1. AuCa6Ga5 [Cmmm]: DFT (r2SCAN) E_hull 56 meV per atom, cohesive energy 3.04 eV atom⁻¹, DOS at EF 0.49 per eV per atom, bare Sommerfeld coefficient 14.0 mJ/(mol K²), D_calc 4.50 g/cm^3, formation enthalpy with spin-orbit coupling -0.532 eV atom⁻¹
2. Pd2Pt5Ti2 [C2/m]: DFT (r2SCAN) E_hull 84 meV per atom, cohesive energy 5.82 eV atom⁻¹, DOS at EF 0.60 per eV per atom, bare Sommerfeld coefficient 12.87 mJ/(mol K²), D_calc 15.69 g/cm^3, formation enthalpy with spin-orbit coupling -0.695 eV atom⁻¹
3. AgNb2Ni9 [P4/mmm]: DFT (r2SCAN) E_hull 78 meV per atom, cohesive energy 4.91 eV atom⁻¹, DOS at EF 0.26 per eV per atom, bare Sommerfeld coefficient 7.4 mJ/(mol K²), D_calc 9.43 g/cm^3
4. Ba2BiCu2S5 [C2/m]: DFT (r2SCAN) E_hull 5 meV per atom, cohesive energy 4.09 eV atom⁻¹, DOS at EF 0.45 per eV per atom, bare Sommerfeld coefficient 10.6 mJ/(mol K²), D_calc 5.41 g/cm^3, formation enthalpy with spin-orbit coupling -1.163 eV atom⁻¹